* AlHg2AgS4 [I-42m, tetragonal]: PBEsol calculated bandgap energy 0.49 eV
* Ga6ZrSc [P4/mmm, tetragonal]: r2SCAN Sc 3d PDOS per atom integrated over occupied states 2.1, occupied Sc 3d band center relative to the Fermi level -2.53 eV, Zr 4d PDOS per atom integrated over occupied states 3.3, occupied Zr 4d band center relative to the Fermi level -2.80 eV, Ga 4s PDOS per atom integrated over occupied states 1.1, occupied Ga 4s band center relative to the Fermi level -6.66 eV
* Li4Mn3Sb(PO4)4 [P1]: HSE06 largest magnitude of the magnetisation integrated over one Mn-centred atomic sphere 4.26 μB, largest magnitude of the magnetisation integrated over one Sb-centred atomic sphere 0.11 μB
* GeSe [I4/m]: r²SCAN+rVV10 CBM effective mass 0.34 m0
* InKBr3 [P-3, trigonal], missing bromine atom, site 6g at 0.09 0.39 0.12: r²SCAN+rVV10 with HSE06 band edges free-to-bound emission linewidth at 300 K (hole capture in charge state -1) 0.51 eV
* SnGaNb6 [Amm2, orthorhombic]: r2SCAN Nb 4d PDOS per atom integrated over occupied states 4.2, occupied Nb 4d band center relative to the Fermi level -2.00 eV, Ga 4s PDOS per atom integrated over occupied states 1.1, occupied Ga 4s band center relative to the Fermi level -7.07 eV, Ga 4p PDOS per atom integrated over occupied states 2.4, occupied Ga 4p band center relative to the Fermi level -2.67 eV
* SnZnCuAgTe4 [I-4, tetragonal], (101) surface plane, half a plane of Zn termination above Te: r²SCAN+rVV10 average surface formation energy 0.49 J/m2, mean tensile surface stress τ (in-plane average) 0.1 N/m
* Eu2SeI2 [R-3m, rhombohedral]: r²SCAN+rVV10 E above hull 23 meV per atom, E_coh 4.11 eV atom⁻¹, mass density 5.80 g/cm³, energy of formation including the spin-orbit interaction -2.018 eV atom⁻¹